Computed values

- delafossite PdCoO2 (R-3m), substitutional Rh on the Pd site, on 1 of 7 sublattice sites: HSE substitution energy E_sub 0.2 eV
- P63/mmc Lu(10-10) on P4mm BaTiO3(100): r2SCAN+rVV10 (remark: this method failed a lab check: work of separation) W_sep 2.81 J m⁻²
- C7BrF4N (Pna21), P = 3 GPa: HSE06+D3 distance from Br to its farthest first-shell neighbor 1.845 Å, (V − V0)/V0 -15.76 %
- V2RhPt5 (Amm2): r²SCAN shear modulus μ 88.6 GPa, E-modulus 238 GPa, Poisson ratio (ν) 0.35, ρ_calc 16.9 g/cc, K 258 GPa, A^U 0.33